According to r²SCAN with spin–orbit coupling, V4Rh5Pt4 (I4/m) has a spin magnetization μ₀M of 0.16 T.
At the r²SCAN with spin–orbit coupling level, LaCoNiAs2 (P4/nmm) shows a spin magnetization μ₀M of 0.14 T.
According to r²SCAN with spin–orbit coupling, hexagonal Laves phase TaFe2 has a spin magnetization μ₀M of 1.24 T.
At the r²SCAN with spin–orbit coupling level, CuMn4O8 (C2/m) shows a spin magnetization μ₀M of 1.00 T.
At the r²SCAN with spin–orbit coupling level, Ni2Pt3Ag (P-3m1) shows a spin magnetization μ₀M of 0.33 T.
According to r²SCAN with spin–orbit coupling, Co5Si (P4/mmm) has a spin magnetization μ₀M of 1.40 T.
According to r²SCAN with spin–orbit coupling, Co12Ge4C (P4/mmm) has a spin magnetization μ₀M of 0.88 T.
According to r²SCAN with spin–orbit coupling, Ti3Te2Se2 (C2/m) has a spin magnetization μ₀M of 0.07 T.